Computed values

compound  symmetry  method  volume of the conventional unit cell [Å³]  number of formula units Z
In3Al2Ga2P2As5  Cm  MACE-MPA-0 (machine-learned potential)  704.5  2